Calculated properties

compound & space group & method & remark & magnetic moment [μB/formula unit] \\
\hline
CsKNaUCl$_{6}$ & F-43m, #216 & HISS & another spin order may be lower & 3.0 \\
TiO(SO4) & Pnma & r2SCAN & - & 0.00 \\
Th$_{3}$Si$_{3}$PH$_{2}$ & P-62m, #189 & r2SCAN & - & 0.00 \\
Ac$_{5}$SnTe$_{4}$ & I4/m, #87 & r2SCAN & - & 0.00 \\
ScAgPb & P6$_{3}$mc, #186 & r2SCAN & - & 0.00 \\
Li$_{2}$CdMn$_{3}$O$_{8}$ & R-3m, #166 & PBE+U & another spin order may be lower & 9.00 \\
Rh7TaSe36Cl24 & P1 & r2SCAN+rVV10 & the magnetic order is undecided & 2.00 \\
CoGa$_{3}$ & P4$_{2}$/mnm, #136 & r2SCAN & - & 0.00 \\
CuGeO$_{3}$ & P2/m, #10 & r2SCAN & - & 0.00 \\
Sc$_{4}$CS$_{2}$ & R-3m, #166 & r2SCAN & - & 1.38 \\
AsSe & Cmcm, #63 & rev-vdW-DF2 & - & 0.00 \\
Cd$_{3}$Se$_{2}$S & Cc, #9 & HSE06+D3 & - & 0.00 \\
Mg$_{2}$CoNi$_{3}$ & P6$_{3}$/mmc, #194 & r2SCAN & - & 2.63 \\
La$_{6}$FeSn$_{2}$ & P-62m, #189 & r2SCAN & - & 0.00 \\
Na$_{4}$MgFe$_{2}$As$_{4}$ & I-42m, #121 & r2SCAN+rVV10 & - & 0.00 \\
CoNi$_{2}$Al$_{4}$ & P4/mmm, #123 & r2SCAN & the magnetic order is undecided & 1.43 \\